Simulation summary

r2SCAN predicts that a defect pair of carbon incorporated on the oxygen sublattice and the hydrogen interstitial (C_O–H_i) in monoclinic ZrO2 (remark: C_O–H_i(+5) may not be converged; the host may rearrange around C_O(+4)) has an Eb for (C_O–H_i) (q = +5) formed from C_O (q = +4) + H_i (q = +1) (isolated defects minus complex) of -0.28 eV. r2SCAN predicts that a defect pair of tantalum incorporated on the hafnium sublattice and zirconium incorporated on the hafnium sublattice (Ta_Hf–Zr_Hf) in orthorhombic HfO2 (#29) (remark: some electrons of Ta_Hf–Zr_Hf(-4) may be the host's own; some electrons of Ta_Hf(-4) may be the host's own) has an Eb for (Ta_Hf–Zr_Hf) (q = -4) formed from Ta_Hf (q = -4) + Zr_Hf (q = 0) (isolated defects minus complex) of 0.22 eV. r2SCAN gives a defect pair of gallium on the zinc site and silicon incorporated on the gallium sublattice (Ga_Zn–Si_Ga) in monoclinic InGaZnO4 (#10) (ordered alloy structure) an Eb for (Ga_Zn–Si_Ga) (q = +2) formed from Ga_Zn (q = +1) + Si_Ga (q = +1) (isolated defects minus complex) of -0.26 eV. HSE06 predicts that a defect pair of beryllium incorporated on the gallium sublattice and calcium incorporated on the gallium sublattice (Be_Ga–Ca_Ga) in wurtzite GaN has an Eb for (Be_Ga–Ca_Ga) (q = 0) formed from Be_Ga (q = 0) + Ca_Ga (q = 0) (isolated defects minus complex) of 0.98 eV, an Eb for (Be_Ga–Ca_Ga) (q = -1) formed from Be_Ga (q = -1) + Ca_Ga (q = 0) (isolated defects minus complex) of 0.57 eV and an Eb for (Be_Ga–Ca_Ga) (q = -2) formed from Be_Ga (q = -1) + Ca_Ga (q = -1) (isolated defects minus complex) of -0.35 eV. HSE06 predicts that a defect pair of nitrogen incorporated on the carbon sublattice and the silicon vacancy (N_C–V_Si) in 3C-SiC (remark: v_Si(+1) can rearrange into a lower defect; v_Si can rearrange into a lower defect) has an Eb for EF at the VBM (isolated defects minus complex) of 0.40 eV. PBE0 predicts that a defect pair of nitrogen incorporated on the oxygen sublattice and phosphorus incorporated on the silicon sublattice (N_O–P_Si) in tetragonal ZrSiO4 (#141) (remark: N_O–P_Si(+5) may not be converged; the host may rearrange around N_O–P_Si(+5); the host may rearrange around N_O(+4)) has an Eb for (N_O–P_Si) (q = +5) formed from N_O (q = +4) + P_Si (q = +1) (isolated defects minus complex) of -1.85 eV.